Calculated properties

## BaB₂HfO₆ (R-3c, No. 167)
r2SCAN results
remark: without LO-TO splitting
top zone-centre optical mode: 1263 cm⁻¹